| Crystal | Symmetry | Method | Result |
|---|---|---|---|
| Ga3B2Bi5 | I-4m2 | PET-OMAD-S (machine-learned potential) | lowest optical phonon at the zone centre (negative if imaginary) 27.44 cm⁻¹ |
| Au2GeBi | Pmmn | r²SCAN | field gradient Vzz (Ge) -1.00 ×10²¹ V/m²; field gradient's asymmetry (Ge) 0.55; quadrupole coupling size (Ge) 4.75 MHz; highest NQR line (Ge) 0.772 MHz; field gradient Vzz (Bi) 9.90 ×10²¹ V/m²; field gradient's asymmetry (Bi) 0.66 |